Simulation summary

Calculations on monoclinic BiNaS3Sn (space group P21/m, No. 11) with r²SCAN+rVV10 yield a hole density of states mass of 2.3 m_e, an effective density of valence states at 300 K of 8.6e+19 per cm³ and a distance to the next valence band of 0.14 eV.
Calculations on orthorhombic AlISe (space group Pca21, No. 29) with r²SCAN+rVV10 yield a hole density of states mass of 5.1 m_e, an effective density of valence states at 300 K of 2.9e+20 per cm³ and a distance to the next valence band of 0.00 eV.